DFT results

Compound & Symmetry & Theory & Ratio of absorption cross-section to particle volume for a small sphere suspended in water at wavelengths of 400 to 700 nm [μm²/μm³] & Ratio of absorption cross-section to particle volume for a small sphere suspended in water at wavelengths of 700 to 1350 nm [μm²/μm³] \\
\hline
orthorhombic BaAu2InS4 (barium gold indium sulfide) & I222, #23 & r2SCAN+rVV10 & 5.8 & 7.7 \\